Simulation summary

When Ga3Co (space group P4_2/mnm) is calculated with r2SCAN-L, the unit cell volume is 247.7 Å³ and the number of atoms in the cell is 16.

We ran LDA on In2Ni3S2 shandite and found that its unit cell volume (hexagonal axes, 21 atoms) is 317.3 Å³.

We ran BEEF-vdW on Al5Cu2Ti (space group I4/mmm) and found that its unit cell volume is 234.0 Å³ and its number of atoms in the cell is 16.

We ran PBEsol on Mg3Se2Te (space group Imm2) and found that its unit cell volume is 340.4 Å³, its number of formula units Z is 2 and its volume per atom is 28.37 Å³.

When Au2BaSe4 (space group I4_1/a) is calculated with LDA, the unit cell volume is 737.7 Å³ and the number of formula units Z is 4.

We ran HISS on Ga5FeY3 (space group P-62m) (remark: doubtful) and found that its unit cell volume is 178.1 Å³ and its number of formula units Z is 1.

When ordered In0.5Ga0.5Bi (space group P3m1) is calculated with PBEsol, the unit cell volume is 418.4 Å³ and the number of atoms in the cell is 12.

We ran LDA on scheelite-type MoCaO4 and found that its unit cell volume (Z = 4) is 293.1 Å³.

We ran PET-OMAD-S (machine-learned potential) on diamond (C) and found that its unit cell volume is 44.91 Å³ and its number of atoms in the cell is 8.

When Cd3MgSe4 (space group P-43m) is calculated with LDA, the unit cell volume is 213.1 Å³ and the number of formula units Z is 1.

When Ni2Al3 (space group R-3m) is calculated with PET-OMat-S (machine-learned potential), the unit cell volume (hexagonal axes, Z = 3) is 204.1 Å³ and the volume per atom is 13.61 Å³.

We ran r2SCAN on Ni4Ta5As4 (space group I4/m) and found that its unit cell volume (26 atoms) is 372.8 Å³.

When PbGe2SeTe2 (space group Immm) is calculated with r2SCAN, the unit cell volume (Z = 2) is 331.7 Å³.

We ran vdW-DF2 on hexagonal La2O3 (space group P-3m1) and found that its unit cell volume (5 atoms) is 88.87 Å³.

We ran r2SCAN on HoP5 (space group P21/m) and found that its unit cell volume (Z = 2) is 242.2 Å³.

We ran PET-MAD-S 1.6 (machine-learned potential) on hexagonal InNi2 and found that its unit cell volume is 81.57 Å³ and its number of formula units Z is 2.

We ran PBE0 on CsRb2AgF4 (space group Imm2) and found that its unit cell volume is 364.4 Å³ and its number of atoms in the cell is 16.

When CmCd3O4 (space group Pm-3m) is calculated with HSEsol, the unit cell volume is 111.0 Å³ and the number of atoms in the cell is 8.

When Y3Sr2Ba4Sb3O18 (space group P1) is calculated with r2SCAN, the unit cell volume (30 atoms) is 441.3 Å³.

We ran WC on α-WC and found that its unit cell volume (2 atoms) is 20.68 Å³ and its volume per atom is 10.34 Å³.

When PtS2 (space group Pa-3) is calculated with PW91, the unit cell volume is 205.7 Å³, the number of atoms in the cell is 12 and the volume per atom is 17.14 Å³.

When VF3 (space group Imma) is calculated with r2SCAN+U+rVV10, the unit cell volume (16 atoms) is 207.4 Å³.

We ran r2SCAN+rVV10 on cubic Cs3Sb (space group Fm-3m) and found that its unit cell volume is 749.4 Å³ and its number of atoms in the cell is 16.

We ran r2SCAN on Rh2Ti2SbAs (space group P-4m2) and found that its unit cell volume is 107.2 Å³ and its number of atoms in the cell is 6.

When Pb3PtPd2Lu3 (space group P-62m) is calculated with r2SCAN, the unit cell volume (9 atoms) is 196.7 Å³.

We ran r2SCAN on NbZr2Mg (space group C2/m) and found that its unit cell volume is 173.9 Å³, its number of atoms in the cell is 8 and its volume per atom is 21.74 Å³.

When Ba2TeSe2 (space group I4/mmm) is calculated with HSE06, the unit cell volume is 347.1 Å³ and the number of formula units Z is 2.

We ran r2SCAN on CsBaRh4Ge4 (space group P4/nmm) and found that its unit cell volume is 465.6 Å³, its number of atoms in the cell is 20 and its volume per atom is 23.28 Å³.

When YRbO2 (space group R-3m) is calculated with r2SCAN, the unit cell volume (hexagonal axes) is 205.0 Å³, the number of formula units Z is 3 and the volume per atom is 17.08 Å³.

When cubic CsNO3 is calculated with r2SCAN, the unit cell volume is 733.2 Å³ and the number of atoms in the cell is 40.

We ran WC on Al6AsP5 (space group R3) and found that its unit cell volume (hexagonal axes, 36 atoms) is 751.5 Å³.

When HgTe (space group P3_221) is calculated with PET-OMAD-S (machine-learned potential), the unit cell volume (Z = 3) is 179.2 Å³ and the volume per atom is 29.87 Å³.